Compound & Symmetry & Method & Result \\
\hline
La3Pt4Al2 & C2/m & r²SCAN & ε″ (interband, 3 eV) 10; ε″ (interband, 5 eV) 8.0 \\
La2Au3ZnSn4 & P-4m2 & r²SCAN & ε″ (interband, 0.5 eV) 33; ε″ (interband, 0.75 eV) 31; ε″ (interband, 1 eV) 31; ε″ (interband, 1.25 eV) 29; ε″ (interband, 1.5 eV) 24; ε″ (interband, 2 eV) 25 \\
HfNbMo14 & Cmmm & r²SCAN & ε″ (interband, 3 eV) 23; ε″ (interband, 5 eV) 17 \\
MgZr$_{2}$Pd$_{2}$Zn$_{2}$ & C2/m & r²SCAN & ε″ (interband, 0.5 eV) 54; ε″ (interband, 0.75 eV) 45; ε″ (interband, 1 eV) 43; ε″ (interband, 1.25 eV) 31; ε″ (interband, 1.5 eV) 26; ε″ (interband, 2 eV) 19 \\
Sr$_{2}$YPtO$_{6}$ & Fm$\bar{3}$m & r²SCAN & ε″ (interband, 3 eV) 0.11; ε″ (interband, 5 eV) 3.0 \\
trimanganese carbide & Cmcm & r²SCAN & ε″ (interband, 3 eV) 19; ε″ (interband, 5 eV) 9.9 \\
Ni$_{3}$Pt & P6$_{3}$/mmc & r²SCAN & ε″ (interband, 3 eV) 12; ε″ (interband, 5 eV) 5.8 \\
YNi2Tl & Pmma & r²SCAN & ε″ (interband, 0.5 eV) 80; ε″ (interband, 0.75 eV) 49; ε″ (interband, 1 eV) 42; ε″ (interband, 1.25 eV) 31; ε″ (interband, 1.5 eV) 23; ε″ (interband, 2 eV) 17 \\
TaNbP & Pnma & r²SCAN & ε″ (interband, 0.5 eV) 105; ε″ (interband, 0.75 eV) 64; ε″ (interband, 1 eV) 53; ε″ (interband, 1.25 eV) 35; ε″ (interband, 1.5 eV) 25; ε″ (interband, 2 eV) 22 \\
ScMg$_{2}$Au & P4mm & r²SCAN & ε″ (interband, 3 eV) 12; ε″ (interband, 5 eV) 3.7 \\
AgGa$_{2}$Se$_{4}$ & P$\bar{4}$2m & r2SCAN+rVV10 & ε″ (interband, 0.5 eV) 4.1; ε″ (interband, 0.75 eV) 2.4; ε″ (interband, 1 eV) 1.5; ε″ (interband, 1.25 eV) 1.9; ε″ (interband, 1.5 eV) 2.0; ε″ (interband, 2 eV) 1.8 \\
TaTe$_{5}$ & Cmcm & r2SCAN+rVV10 & ε″ (interband, 3 eV) 10; ε″ (interband, 5 eV) 8.8 \\
GdGa$_{2}$ & P6/mmm & r²SCAN & ε″ (interband, 0.5 eV) 26; ε″ (interband, 0.75 eV) 15; ε″ (interband, 1 eV) 10; ε″ (interband, 1.25 eV) 13; ε″ (interband, 1.5 eV) 24; ε″ (interband, 2 eV) 13 \\
Sc$_{4}$AsTeSe$_{2}$ & P2/m & r²SCAN & ε″ (interband, 0.5 eV) 24; ε″ (interband, 0.75 eV) 7.1; ε″ (interband, 1 eV) 11; ε″ (interband, 1.25 eV) 13; ε″ (interband, 1.5 eV) 7.6; ε″ (interband, 2 eV) 4.6 \\
Sc$_{6}$Sb$_{3}$TeSe$_{2}$ & C2/m & r²SCAN & ε″ (interband, 3 eV) 10; ε″ (interband, 5 eV) 7.8 \\
Rb2Sc2Bi2S & I4/mmm & r2SCAN+rVV10 & ε″ (interband, 0.5 eV) 4.0; ε″ (interband, 0.75 eV) 4.2; ε″ (interband, 1 eV) 4.7; ε″ (interband, 1.25 eV) 8.1; ε″ (interband, 1.5 eV) 9.1; ε″ (interband, 2 eV) 7.3 \\
Zr$_{2}$Ag$_{3}$ & P4/nmm & r²SCAN & ε″ (interband, 3 eV) 10; ε″ (interband, 5 eV) 8.0 \\
La$_{3}$RuAg$_{2}$ & Immm & r²SCAN & ε″ (interband, 0.5 eV) 57; ε″ (interband, 0.75 eV) 31; ε″ (interband, 1 eV) 29; ε″ (interband, 1.25 eV) 26; ε″ (interband, 1.5 eV) 24; ε″ (interband, 2 eV) 18 \\
TaVRu & I4mm & r²SCAN & ε″ (interband, 3 eV) 26; ε″ (interband, 5 eV) 13 \\
V3Co3Pt2 & Pmmm & r²SCAN & ε″ (interband, 0.5 eV) 69; ε″ (interband, 0.75 eV) 59; ε″ (interband, 1 eV) 49; ε″ (interband, 1.25 eV) 41; ε″ (interband, 1.5 eV) 36; ε″ (interband, 2 eV) 34 \\
TaWMo & Fmm2 & r²SCAN & ε″ (interband, 3 eV) 20; ε″ (interband, 5 eV) 20 \\
BaSr$_{3}$Pd & Cmmm & r2SCAN+rVV10 & ε″ (interband, 0.5 eV) 53; ε″ (interband, 0.75 eV) 47; ε″ (interband, 1 eV) 29; ε″ (interband, 1.25 eV) 19; ε″ (interband, 1.5 eV) 13; ε″ (interband, 2 eV) 7.7 \\
La$_{2}$ScMg & P4/mmm & r²SCAN & ε″ (interband, 3 eV) 11; ε″ (interband, 5 eV) 3.1 \\
Sr$_{2}$Cu$_{3}$GaAl$_{4}$ & P$\bar{4}$m2 & r²SCAN & ε″ (interband, 0.5 eV) 91; ε″ (interband, 0.75 eV) 45; ε″ (interband, 1 eV) 24; ε″ (interband, 1.25 eV) 18; ε″ (interband, 1.5 eV) 19; ε″ (interband, 2 eV) 18 \\
Y$_{3}$Au$_{2}$Cd$_{3}$ & P$\bar{6}$2m & r²SCAN & ε″ (interband, 3 eV) 6.7; ε″ (interband, 5 eV) 5.3 \\
IrPd$_{2}$Bi$_{4}$ & C2/m & r²SCAN & ε″ (interband, 0.5 eV) 66; ε″ (interband, 0.75 eV) 73; ε″ (interband, 1 eV) 52; ε″ (interband, 1.25 eV) 39; ε″ (interband, 1.5 eV) 29; ε″ (interband, 2 eV) 22 \\
LaPdAs & P$\bar{6}$m2 & r²SCAN & ε″ (interband, 0.5 eV) 2.8; ε″ (interband, 0.75 eV) 3.1; ε″ (interband, 1 eV) 3.4; ε″ (interband, 1.25 eV) 6.5; ε″ (interband, 1.5 eV) 11; ε″ (interband, 2 eV) 24 \\
Y$_{4}$ScS$_{5}$ & I4/mmm & r²SCAN & ε″ (interband, 0.5 eV) 9.1; ε″ (interband, 0.75 eV) 3.5; ε″ (interband, 1 eV) 2.6; ε″ (interband, 1.25 eV) 1.8; ε″ (interband, 1.5 eV) 1.5; ε″ (interband, 2 eV) 1.5 \\
CaRh$_{4}$Zn$_{8}$ & I4/mmm & r²SCAN & ε″ (interband, 3 eV) 10; ε″ (interband, 5 eV) 6.2 \\
HfV$_{2}$H$_{4}$ & I4$_{1}$/a & r²SCAN & ε″ (interband, 3 eV) 13; ε″ (interband, 5 eV) 6.0 \\
PdTeSe$_{4}$ & C2/m & r2SCAN+rVV10 & ε″ (interband, 3 eV) 19; ε″ (interband, 5 eV) 3.8 \\
PdInTe4 & C2/m & r2SCAN+rVV10 & ε″ (interband, 3 eV) 11; ε″ (interband, 5 eV) 5.1 \\